Simulation summary

Sc<sub>6</sub>As<sub>2</sub>TeS<sub>3</sub> [C2/m] by HSE06 hybrid DFT -> theoretical band-gap energy 0.0 eV
Zr<sub>2</sub>WSi<sub>2</sub> [P4/mbm] by r2SCAN meta-GGA -> cell volume per atom 17 Å³ per atom
CsBaTiF<sub>6</sub> [Imma] by r²SCAN+U -> energy above the convex hull 37 meV atom⁻¹, ρ 4.11 g cm⁻³
TaNb<sub>14</sub>Fe [P4/mmm] by r2SCAN meta-GGA (remark: metallic, and in good metals electrons carry most of the heat) -> K/G 5.62, longitudinal acoustic velocity 4.85 km s⁻¹, transverse elastic wave velocity v<sub>t</sub> 1.84 km s⁻¹, average sound velocity 2.09 km s⁻¹, Debye temperature θ<sub>D</sub> 239 K, κ<sub>L</sub>,min 0.70 W/(m K)
Ba3Sn2 [P43212], Ga on Sn's site by r²SCAN with HSE06 band edges -> ZPL position for hole capture by a center of charge -1 0.45 eV, reorganisation energy λ for hole capture by a centre of charge -1 0.05 eV, peak emission energy E<sub>em</sub> for hole capture at charge -1 (if radiative) 0.40 eV, emission linewidth at 300 K for hole capture by the -1 charge state 0.13 eV
FeO<sub>2</sub> [P4<sub>2</sub>/mnm] by AM05 (remark: not the ground state; doubtful) -> density of states within about 0.4 eV of the Fermi energy 0.885 states/eV per atom
BaCaAu2 [P63/mmc] by r2SCAN meta-GGA -> number of 5p electrons per barium atom in filled states 6.0, occupied Ba 5p band centre relative to E<sub>F</sub> -14.14 eV, number of 5d electrons per gold atom in filled states 9.8, occupied Au 5d band centre relative to E<sub>F</sub> -4.62 eV
Sr<sub>2</sub>CuF<sub>6</sub> [Cmce], +1% [100] uniaxial strain, lateral dimensions fixed by HSE06 hybrid DFT -> magnetization M 0.1 μB/atom
ZrTi2NiSi4 [Pm], Hf substituting for Zr, 1 in 4 by HSE06 hybrid DFT (remark: doubtful: it includes the strain energy of another functional's geometry) -> substitution energy E<sub>sub</sub> 0.3 eV
CaLa2Pt [R3m] by r2SCAN meta-GGA -> heat of formation -0.6 eV atom⁻¹
AgAl<sub>3</sub>As<sub>2</sub>Se<sub>2</sub> [P-4m2], Se vacancy by r²SCAN with HSE06 band edges -> (2+/0) CTL above the VBM 0.14 eV, (2+/0) CTL below the CBM 1.92 eV, acceptor ionization energy (0/-) 1.17 eV, (0/-) CTL below the CBM 0.89 eV, (-/2-) CTL above the VBM 1.84 eV, (-/2-) CTL below the CBM 0.23 eV
Li<sub>8</sub>TaO<sub>6</sub> [P-1] by r2SCAN meta-GGA -> one-dimensional rms displacement of Li atoms at 298 K 0.109 Å, one-dimensional rms displacement of Ta atoms at 298 K 0.059 Å, one-dimensional rms displacement of O atoms at 298 K 0.081 Å
CsPdCl<sub>3</sub> [Ibam] by r²SCAN+rVV10 -> electron mass parallel to the a-axis 2.1 m_e, electron effective mass along [010] 5.3 m_e, electron effective mass along the c axis 44 m_e
Ra<sub>2</sub>La<sub>3</sub>Cu<sub>2</sub>AmO<sub>10</sub> [Amm2] by r²SCAN+U -> modulus of the Cu atomic spin moment with SO coupling 0.59 μ_B, modulus of the Am atomic spin moment with SO coupling 5.13 μ_B, spin contribution to the total magnetic moment with SOC 3.82 μB per formula unit
Sm<sub>3</sub>Ni<sub>3</sub>Sb<sub>4</sub> [I-43d] by r2SCAN meta-GGA -> heat of formation -0.9 eV atom⁻¹
Na2BiSnBr8 [P2/m] by r²SCAN+rVV10 shifted to the HSE06 gap -> refractive index in the long-wavelength limit 2.63, optical permittivity ε<sub>opt</sub> 6.92, index of refraction n for 589 nm light 2.16, Δn(λ → ∞) 1.262, double refraction for 589 nm light 0.435, direct optical absorption onset E<sub>onset</sub> at 1 μm⁻¹ 0.84 eV
Y<sub>4</sub>ZrZn<sub>5</sub> [P4/mmm] by r2SCAN meta-GGA -> logarithmic derivative of the magnetic moment with respect to volume 1.71, bulk modulus under hydrostatic loading 71.8 GPa
CaIn2O4 [Fd-3m], O vacancy by HSE06 hybrid DFT (remark: further charges may be stable) -> (2+/+) CTL above the VBM 2.21 eV, (2+/+) CTL below the CBM 1.35 eV, (+/0) CTL above the VBM 2.70 eV, donor ionization energy (+/0) 0.86 eV
MnCo<sub>3</sub>Ir<sub>12</sub> [P4/mmm] by r2SCAN meta-GGA -> magnetization M 0.0 μB/atom
ZrNbCr<sub>2</sub>Ge<sub>2</sub> [P4mm] by r2SCAN meta-GGA -> cell volume per atom 16 Å³ per atom
Ag<sub>2</sub>SnSb [C2/m] by r2SCAN meta-GGA -> average Bader volume of Ag 20.5 Å³, average Bader volume of Sn 23.2 Å³, average Bader volume of Sb 27.2 Å³
Y<sub>5</sub>Sc<sub>5</sub>Si<sub>6</sub> [Amm2] by r2SCAN meta-GGA -> bulk modulus B 83 GPa
Pm-3n V3Sb(110) on Pnnm PtGe2(010), fit 2 by r²SCAN+rVV10 -> work of separation W<sub>sep</sub> 4.55 J/m², shortest distance across the interface 2.38 Å, contact potential -0.867 eV
β-BaZr(PO<sub>4</sub>)<sub>2</sub> by r²SCAN+rVV10 -> cell volume per atom 15 Å³ per atom